Calculated properties

Crystal & Space group & Theory & Remark & Result \\
\hline
Al3MoO6 & R-3 & r²SCAN+U & - & magnetic moment 0.00 μB per formula unit \\
CdIn3AsSe4 & P3m1 & r²SCAN+rVV10 & - & magnetic moment 0.00 μB/formula unit \\
Sn$_{3}$Np & Pm$\bar{3}$m & DFT-r2SCAN & - & magnetic moment per formula unit 0.00 μB \\
KNiIrBr6 & P312 & r²SCAN+U+rVV10 & - & total magnetic moment 2.00 μB per formula unit \\
fct PtFe & - & optB88-vdW & - & magnetic moment per formula unit 3.25 μB \\
Cs3ErBr6 & Fm-3m & DFT-PBEsol & another spin order may be lower & total magnetic moment 3.0 μB per formula unit \\
Mo3SiC & Cmcm & DFT-r2SCAN & - & magnetic moment per formula unit 0.00 μB \\
TaGeSb & P4/nmm & r²SCAN+rVV10 & - & magnetic moment 0.00 μB/formula unit \\
CoMnO3 & R-3 & PBE+U & - & net magnetic moment 0.00 μB per formula unit \\
alpha-B2O3 & P3121 & PBE0 & - & total spin moment 0.00 μB per formula unit \\
NiFe$_{2}$ & Cmcm & DFT-r2SCAN & - & net moment per formula unit 6.6 μB \\
Na2ZnCrF7 & Imma & PBE+U & another spin order may be lower & magnetic moment per formula unit 3.00 μB \\
BeLi$_{3}$Na$_{3}$S$_{4}$ & P6$_{3}$mc & DFT-r2SCAN & - & magnetic moment 0.00 μB/formula unit \\
Sn$_{3}$K$_{4}$Se$_{8}$ & Ccce & DFT-r2SCAN & - & total spin moment 0.00 μB per formula unit \\
HfCs$_{2}$SeS$_{2}$ & Cmcm & r²SCAN+rVV10 & - & magnetic moment 0.00 μB per formula unit \\
Pd$_{2}$CaO$_{4}$ & I4$_{1}$/a & DFT-r2SCAN & - & total spin moment 1.39 μB per formula unit \\
CoZr$_{4}$N$_{2}$ & Cmcm & DFT-r2SCAN & - & net moment per formula unit 0.00 μB \\
Cr2SiO4 & Fddd & DFT-HSE06 & - & net magnetic moment 0.00 μB per formula unit \\
AlMo$_{2}$C MAX phase & P6$_{3}$/mmc & DFT-r2SCAN & - & total magnetic moment 0.00 μB per formula unit \\
trirutile Ta$_{2}$NiO$_{6}$ & - & DFT-PBE & other calculations of this phase find no net moment & total magnetic moment per formula unit 2.00 μB \\
TlRbCl$_{4}$ & I4$_{1}$/a & DFT-PBE & - & net magnetic moment 0.00 μB/formula unit \\
TlHgAs & Pnma & r²SCAN+rVV10 & - & total spin moment 0.00 μB/formula unit \\
AgCuIn2Te2Se2 & C2 & r²SCAN+rVV10 & - & net moment 0.00 μB/formula unit \\
SnGaFe$_{6}$ & P4/mmm & DFT-PBEsol & another spin order may be lower & magnetic moment 12.06 μB/formula unit \\
NiBaSe$_{2}$ & R$\bar{3}$m & DFT-PBEsol & - & magnetic moment 0.00 μB/formula unit \\
GdReCo & Imma & DFT-r2SCAN & - & magnetic moment 5.52 μB per formula unit \\
ZnMgO$_{2}$ & I4$_{1}$/amd & DFT-PBE & - & net moment 0.00 μB/formula unit \\
GaFeLa$_{2}$C & P4/mmm & r²SCAN+rVV10 & another spin order may be lower & total magnetic moment per formula unit 1.29 μB \\
In$_{2}$AgPN$_{4}$ & Pmn2$_{1}$ & DFT-r2SCAN & - & net moment 0.00 μB/formula unit \\
2H-CrCuO$_{2}$ & - & DFT-r2SCAN & - & net magnetic moment 0.00 μB per formula unit \\
ReNaO$_{3}$ & P4/mbm & DFT-HSE06 & the magnetic order is undecided & net moment per formula unit 0.13 μB \\
ScGeBO$_{5}$ & C2/c & r²SCAN+rVV10 & - & net magnetic moment 0.00 μB per formula unit \\